First-principles data

[r²SCAN] Co1 P4 Sr5 (space group #1): mean atomic volume = 29.2 A^3/atom
[r²SCAN] Mn1 Ni1 P1 (space group #62): net spin moment = 0.00 μB/atom
[r²SCAN] La1 Sr2 Y1 (space group #99): bare intraband plasma frequency ħω_p = 1.59 eV, smallest principal Drude plasma energy ħω_p = 0.72 eV, first (lowest) plasmon energy = 9.15 eV, Q_LSP (−ε′/ε″) at 633 nm = 0.44, αs (opaque sample) = 40 %, T_lum (film thickness 10 nm) = 35 %
[the Bethe-Salpeter equation (on r²SCAN's bands, from HSE06's gap)] Br6 Ge1 Hf1 (space group #146), gap: HSE06: first bright exciton energy (based on the HSE06 gap) = 2.86 eV
[r²SCAN] Ba8 In1 (space group #139): worst-axis resistivity scaling figure of merit ρ0 × λ = 64.7 ×10⁻¹⁶ Ω m²
[r²SCAN+rVV10] Bi1 Te3 Y1 (space group #11), at 300 K: third-order force as a percentage of the second-order force for classical thermal displacements = 21, four-phonon percentage of the total scattering rate of heat-carrying phonons = 7, percentage contribution of tunneling to thermal conductivity = 6
[r²SCAN] Ba1 Ir1 Ni1 Zn1 (space group #160): Ba 5d partial density of states at the Fermi level per eV per Ba atom = 0.32, Ni 3d partial density of states at the Fermi level per eV per Ni atom = 0.87, Ir 5d partial density of states at the Fermi level per eV per Ir atom = 0.68, Zn 3d partial density of states at the Fermi level per eV per Zn atom = 0.020
[r²SCAN] YPd5P2 (space group Immm): computed VBM–CBM gap = 0.00 eV
[r²SCAN] Fe3Co5 (space group P4mm), Ni substituting for Co (site 1 of 5), 1 in 20: lattice parameter a = 2.819 Å, lattice parameter c = 11.36 Å, doped-site bond distance d_avg, averaged over the 8 nearest neighbours = 2.461 Å, lattice volume change on a per-atom basis = 0.008 %
[r²SCAN] Fe4 Mg1 Y1 (space group #216): mean Bader charge on yttrium atoms = 1.45 e, mean Bader charge on magnesium atoms = 1.50 e, mean Bader charge on iron atoms = -0.74 e
[r²SCAN+U] Co1 F6 Pt1 (space group #148), at 300 K: ω at 50% κph accumulation = 55 1/cm, ω at 90% κph accumulation = 153 1/cm
[r²SCAN+U] Fe17 K13 O32 (space group #82): K0 = 62 GPa